lithium tantalum molybdenum oxide LiTaMo$_2$O$_6$ (No. 146)
functional: r²SCAN+U
E above hull: 55 meV per atom
mass per unit volume: 6.66 g/cc
ΔE$_f$ with SOC: -2.423 eV/atom

cadmium bismuth lead oxide CdBi$_2$PbO$_6$ (No. 146)
functional: DFT (PBEsol)
bulk modulus: 87 GPa

Ru(0001) (P6$_3$/mmc)/Ti$_3$Al(0001) (P6$_3$/mmc)
functional: r²SCAN+rVV10
work of separation: 5.58 J m⁻²
minimum atom–atom distance between film and substrate: 2.35 Å
contact potential difference: 0.710 eV

intermetallic YCu$_8$Ag$_3$ (No. 160)
functional: r2SCAN meta-GGA
volume-normalized absorption cross section of a small nanosphere in water (400–700 nm): 21 μm²/μm³
volume-normalized absorption cross section of a small nanosphere in water (700–1350 nm): 3.5 μm²/μm³

aluminum nitride AlN, O-Li pair ($\mathrm{O_{N}}$–$\mathrm{Li_{Al}}$)
functional: r2SCAN meta-GGA
minimum energy found with respect to the nearest pair for charge -1 and defect–defect distance 3.08 Å: 1.07 eV
minimum energy found with respect to the nearest pair for charge -1 and defect–defect distance 3.64 Å: 1.17 eV
minimum energy found with respect to the nearest pair for charge -1 and defect–defect distance 4.37 Å: 1.19 eV

K$_3$B$_6$O$_{10}$Br (No. 160), Se-for-Br substitution ($\mathrm{Se_{Br}}$)
functional: r²SCAN with HSE06 band edges
photoluminescence linewidth at 300 K for recombination of a valence-band hole with the defect in charge state -1: 0.53 eV

Cs3AlO3 (P21/c)
functional: HSE06 hybrid DFT
calculated VBM–CBM gap: 3.96 eV

Ag$_3$PS$_4$ (No. 31), interstitial H atom ($\mathrm{H_{i}}$)
functional: r²SCAN with HSE06 band edges
(+/−) level relative to the valence band maximum: 1.40 eV
(+/−) level's depth below the conduction band minimum: 0.85 eV

Mg$_3$Sn(CO$_3$)$_4$ (No. 155)
functional: r2SCAN meta-GGA
B/G: 2.36
longitudinal wave velocity: 6.95 km/s
transverse speed of sound: 3.62 km/s
average speed of sound: 4.05 km/s
Debye temperature T$_D$: 552 K
minimum lattice thermal conductivity: 1.7 W/mK

lithium tantalum oxide Li$_2$TaO$_3$ (No. 12), ordered variant in C2/m
functional: DFT (PBEsol)
mean atomic volume: 9.5 Å^3/atom

intermetallic Y$_2$PdPt$_9$ (No. 123)
functional: r2SCAN meta-GGA
bare plasma frequency ω$_{pl}$: 3.76 eV
Fermi velocity v$_F$ (rms): 2.91 ×10⁵ m/s
product of electrical resistivity ρ and carrier mean free path λ: 11.9 ×10⁻¹⁶ Ω m²
minimum plasma energy ħω_p: 2.35 eV
highest plasma frequency ω$_p$ in any direction: 4.30 eV
ρ$_{0λ}$ along the best axis: 9.66 ×10⁻¹⁶ Ω m²

C$_{16}$H$_{14}$N$_4$O$_6$ (No. 14), C vacancy ($\mathrm{V_{C}}$), 4e site (0.31, 0.65, 0.2), in equilibrium with the decomposition products of the host
functional: r²SCAN+rVV10 with HSE06 band edges
remark: further charges may be stable
ΔH$_f$ (E$_F$ = E$_{VBM}$ + E$_g$/2): 0.61 eV

Na2CaZn2S4 (C2/m)
functional: HSE06 hybrid DFT
calculated direct gap E$_g$^dir: 3.43 eV
calculated band gap with SOC: 3.31 eV

CaCo2O4 (I41/a)
functional: r²SCAN+U
average Bader charge of Ca: 1.62 e
average Bader charge of Co: 1.46 e
average Bader charge of O: -1.14 e

MnSnSbO$_6$ (No. 15)
functional: r²SCAN+U
average electron effective mass: 1.20 m_e

ThZr$_5$C$_4$N$_2$ (No. 11)
functional: r2SCAN meta-GGA
mass per unit volume: 7.73 g/cc
energy above the convex hull of competing phases: 56 meV per atom
atomization energy per atom: 7.46 eV/atom
DOS at the Fermi level: 0.22 per eV per atom